First-principles data

Crystal	Symmetry	Method	Formation enthalpy [eV atom⁻¹]	measured
K2AgCdCl5	Cmc21	r2SCAN+rVV10	-1.65	-
NiPtO₂	R3̄m, no. 166	r2SCAN+U	-0.91	-
AuAg	P2₁/m, no. 11	DFT (PBEsol)	-0.05	Ag0.5Au0.5 (alloy, Fm-3m): formation enthalpy = -0.95 kcal/mol (solid solution)
Sc₅ZrPt₆	Immm, no. 71	r2SCAN meta-GGA	-1.25	-
Ti₂Rh₃Zn	P3̄m1, no. 164	r2SCAN meta-GGA	-0.83	-
Ti₂Pd₃Au	P4mm, no. 99	r2SCAN meta-GGA	-0.65	-
RbK₂AcCl₆	P2₁/c, no. 14	r2SCAN+rVV10	-2.50	-
PtSi3As2	P1	r2SCAN meta-GGA	-0.33	-